Simulation summary

1. YMg5Ni2 (space group Immm): DFT-r2SCAN wavelength of the reflectance dip 620 nm, dip reflectivity R$_{dip}$ 64 %
2. Na$_3$PtSb$_2$ (space group Immm): r2SCAN+rVV10 wavelength of the reflectance dip 420 nm, dip reflectivity R$_{dip}$ 36 %
3. SrCa$_2$ScSe$_4$ (space group P2/m): r2SCAN+rVV10 wavelength of the reflectance dip 720 nm, dip reflectivity R$_{dip}$ 9 %
4. Sc4Rh2CuIn (space group R-3m): DFT-r2SCAN wavelength of the reflectance dip 560 nm, dip reflectivity R$_{dip}$ 30 %
5. CaNi$_2$Si (space group P6$_3$/mmc): DFT-r2SCAN wavelength of the reflectance dip 550 nm, dip reflectivity R$_{dip}$ 43 %
6. Rh$_2$Al$_9$ (space group P2$_1$/c): DFT-r2SCAN wavelength of the reflectance dip 620 nm, dip reflectivity R$_{dip}$ 57 %
7. Ca$_3$Rh$_4$Si$_4$ (space group I$\bar{4}$3m): DFT-r2SCAN wavelength of the reflectance dip 610 nm, dip reflectivity R$_{dip}$ 40 %
8. NiPtZnAl (space group P4mm): DFT-r2SCAN wavelength of the reflectance dip 440 nm, dip reflectivity R$_{dip}$ 39 %
9. Sr$_2$Pd$_4$AgSb$_3$ (space group P$\bar{4}$m2): DFT-r2SCAN wavelength of the reflectance dip 680 nm, dip reflectivity R$_{dip}$ 49 %
10. CaCoBN (space group P4/nmm): DFT-r2SCAN wavelength of the reflectance dip 670 nm, dip reflectivity R$_{dip}$ 36 %
11. ScRu$_2$Si (space group Fm$\bar{3}$m): DFT-r2SCAN wavelength of the reflectance dip 420 nm, dip reflectivity R$_{dip}$ 30 %
12. HfTiCoIr (space group F$\bar{4}$3m): DFT-r2SCAN wavelength of the reflectance dip 630 nm, dip reflectivity R$_{dip}$ 42 %
13. YHf$_3$Rh$_4$ (space group R$\bar{3}$m): DFT-r2SCAN wavelength of the reflectance dip 450 nm, dip reflectivity R$_{dip}$ 39 %
14. Sc$_2$CoRh (space group P4/mmm): DFT-r2SCAN wavelength of the reflectance dip 540 nm, dip reflectivity R$_{dip}$ 40 %
15. Sc3SnN (space group Cmmm): DFT-r2SCAN wavelength of the reflectance dip 440 nm, dip reflectivity R$_{dip}$ 37 %
16. Ta$_3$Be$_2$ (space group P4/mbm): DFT-r2SCAN wavelength of the reflectance dip 500 nm, dip reflectivity R$_{dip}$ 39 %
17. Mg$_2$Zn$_2$In (space group P4/mbm): DFT-r2SCAN wavelength of the reflectance dip 550 nm, dip reflectivity R$_{dip}$ 64 %
18. cubic Laves phase PuAl$_2$: DFT-r2SCAN wavelength of the reflectance dip 510 nm, dip reflectivity R$_{dip}$ 50 %
19. La$_4$GeSbS$_2$ (space group P2/m): r2SCAN+rVV10 wavelength of the reflectance dip 630 nm, dip reflectivity R$_{dip}$ 29 %
20. ScPt$_2$Ga (space group P6$_3$/mmc): DFT-r2SCAN wavelength of the reflectance dip 470 nm, dip reflectivity R$_{dip}$ 42 %
21. CsCl-type MgTl: DFT-r2SCAN wavelength of the reflectance dip 550 nm, dip reflectivity R$_{dip}$ 25 %
22. Ca3RhGe3 (space group Cmcm): DFT-r2SCAN wavelength of the reflectance dip 400 nm, dip reflectivity R$_{dip}$ 37 %
23. LaZnTl (space group P6$_3$/mmc): DFT-r2SCAN wavelength of the reflectance dip 400 nm, dip reflectivity R$_{dip}$ 39 %
24. MgTiRhPd (space group F$\bar{4}$3m): DFT-r2SCAN wavelength of the reflectance dip 410 nm, dip reflectivity R$_{dip}$ 44 %
25. Sr2MgPt3Sb4 (space group P-4m2): DFT-r2SCAN wavelength of the reflectance dip 590 nm, dip reflectivity R$_{dip}$ 35 %
26. La$_4$Pt$_7$ (space group C222): DFT-r2SCAN wavelength of the reflectance dip 620 nm, dip reflectivity R$_{dip}$ 41 %
27. Ba$_2$NiCuP$_2$ (space group P$\bar{6}$m2): DFT-r2SCAN wavelength of the reflectance dip 400 nm, dip reflectivity R$_{dip}$ 24 %
28. LaPt$_2$O$_4$ (space group I4$_1$/a): DFT-r2SCAN wavelength of the reflectance dip 590 nm, dip reflectivity R$_{dip}$ 9 %
29. Y4Bi2SbAs (space group P2/m): r2SCAN+rVV10 wavelength of the reflectance dip 500 nm, dip reflectivity R$_{dip}$ 36 %
30. KCo$_2$S$_2$ (space group I4/mmm): DFT-r2SCAN wavelength of the reflectance dip 670 nm, dip reflectivity R$_{dip}$ 21 %
31. HfZrSbP (space group P$\bar{3}$m1): DFT-r2SCAN wavelength of the reflectance dip 460 nm, dip reflectivity R$_{dip}$ 42 %
32. YMgGa$_3$ (space group Cmcm): DFT-r2SCAN wavelength of the reflectance dip 520 nm, dip reflectivity R$_{dip}$ 44 %